AlSrON in Pca2_1 (temp. 300 K) was studied in r²SCAN, where its 3rd-order/2nd-order force ratio in percent for thermal displacements with classical statistics equals 15, its percentage contribution of four-phonon processes to the scattering of heat-carrying phonons equals 9 and its tunnelling contribution as a percentage of thermal conductivity equals 11.
Zn4CdSe4S in Imm2 (temp. 300 K) was studied in r²SCAN, where its 3rd-order/2nd-order force ratio in percent for thermal displacements with classical statistics equals 22, its percentage contribution of four-phonon processes to the scattering of heat-carrying phonons equals 16 and its tunnelling contribution as a percentage of thermal conductivity equals 2.